First-principles data

With HISS, we obtain for C15 TaV2 (space group Fd-3m, No. 227) a volume of the conventional unit cell of 350.8 Å³ and a number of atoms in the cell of 24.
Calculations on Cs2AgAlCl6 (space group Fm-3m, No. 225) with r²SCAN+D3(BJ) yield a cell volume V of 1050 Å³, a number of atoms in the cell of 40 and a volume per atom of 26.25 Å³.
Calculations on Sr2AlBiO6 (space group Fm-3m) with PBEsol yield a unit cell volume of 502.0 Å³ and a number of formula units Z of 4.
Calculations on BaAg2As2 (space group I4/mmm) with r2SCAN yield a volume of the unit cell (10 atoms) of 236.5 Å³.
With LDA, we obtain for Al2AsSb (space group R3m, No. 160) a cell volume V (hexagonal axes) of 306.6 Å³ and a number of atoms in the cell of 12.
Calculations on Zr2FeRh (space group P4/mmm, No. 123) with HSE06 (remark: doubtful) yield a unit-cell volume (4 atoms) of 70.20 Å³.
With PET-OMat-S+D3(BJ) (machine-learned potential), we obtain for PbMg4Se5 (space group Imm2, No. 44) a unit cell volume (Z = 2) of 562.9 Å³.
With PBEsol, we obtain for cubic germanium(II) telluride (space group Fm-3m, No. 225) a volume of the conventional unit cell (Z = 4) of 204.7 Å³.
With r²SCAN+U+rVV10, we obtain for Fr3VBr6 (space group R-3c, No. 167) a cell volume (hexagonal axes) of 2545 Å³, a number of formula units Z of 6 and a volume per atom of 42.42 Å³.
Calculations on Sr2Rh2Ni (space group Immm) with PBEsol yield a unit-cell volume of 210.1 Å³ and a number of atoms in the cell of 10.
Calculations on PtCoSTe (space group R3m, No. 160) with rev-vdW-DF2 yield a unit cell volume (hexagonal axes) of 242.6 Å³, a number of formula units Z of 3 and a volume per atom of 20.22 Å³.
With r²SCAN+rVV10, we obtain for InAlN2 (space group Pmc21) a cell volume V of 101.5 Å³ and a number of formula units Z of 2.
Calculations on Mo2GaB2 (space group P4/mbm, No. 127) with r2SCAN yield a conventional cell volume (10 atoms) of 109.3 Å³.
Calculations on Sn2SiGe (space group P-4m2, No. 115) with PBEsol yield a volume of the unit cell of 111.0 Å³ and a number of formula units Z of 1.
With r2SCAN, we obtain for iron(II) diphosphate (space group C2/m, No. 12) a unit cell volume of 241.3 Å³ and a number of atoms in the cell of 22.
Calculations on Ag4Sn (space group R-3m, No. 166) with r2SCAN yield a cell volume (hexagonal axes) of 286.1 Å³ and a number of formula units Z of 3.
Calculations on cadmium(II) telluride with SevenNet-0 (machine-learned potential) yield a volume of the unit cell (8 atoms) of 291.4 Å³.
Calculations on magnesium hydrogen selenite (space group P21/c, No. 14) with r²SCAN+rVV10 yield a volume of the conventional unit cell (Z = 2) of 258.9 Å³.
Calculations on Rb4YNp3O12 (space group I4/mmm) with r²SCAN+U yield a unit-cell volume of 638.8 Å³ and a number of atoms in the cell of 40.
With PET-OMat-S (machine-learned potential), we obtain for cubic barium ruthenium trioxide a unit cell volume of 66.43 Å³, a number of formula units Z of 1 and a volume per atom of 13.29 Å³.
Calculations on Rb2GeClBr3 (space group Immm, No. 71) with HSE06 yield a volume of the unit cell (14 atoms) of 502.4 Å³.
With r2SCAN, we obtain for Li2CuGa2 (space group R-3m, No. 166) a unit cell volume (hexagonal axes) of 203.4 Å³ and a number of formula units Z of 3.
With r2SCAN, we obtain for Hg2Mg2Se3Te (space group P-4m2, No. 115) a cell volume V of 233.9 Å³ and a number of formula units Z of 1.
Calculations on Li2PbGeTeS2Se (space group Cm, No. 8) with optB88-vdW yield a conventional cell volume (16 atoms) of 394.7 Å³.
With TPSS, we obtain for Ca6SnGeO2 (space group Fm-3m, No. 225) a unit cell volume of 875.6 Å³, a number of formula units Z of 4 and a volume per atom of 21.89 Å³.
Calculations on ScHfP2 (space group R-3m, No. 166) with r2SCAN yield a cell volume V (hexagonal axes) of 218.8 Å³ and a number of formula units Z of 3.
Calculations on ZrAl2Si (space group Cmcm, No. 63) with r2SCAN yield a conventional cell volume of 266.3 Å³ and a number of atoms in the cell of 16.
With r2SCAN, we obtain for inverse spinel magnesium aluminium oxide (space group P4122, No. 91) a unit cell volume of 259.6 Å³ and a number of formula units Z of 4.
Calculations on Ba3FeN3 (space group P63/m) with PBEsol yield a unit cell volume of 306.1 Å³ and a number of atoms in the cell of 14.
Calculations on Ru4Au5 (space group I4/mmm, No. 139) with MACE-MPA-0 (machine-learned potential) yield a volume of the unit cell of 291.7 Å³ and a number of atoms in the cell of 18.
Calculations on K2TeCl4 (space group I4/mmm, No. 139) with BEEF-vdW yield a unit cell volume (14 atoms) of 470.9 Å³ and a volume per atom of 33.64 Å³.
Calculations on KMn4Ru2Te2 (space group I4/mmm, No. 139) with r2SCAN yield a volume of the unit cell of 370.6 Å³, a number of atoms in the cell of 18 and a volume per atom of 20.59 Å³.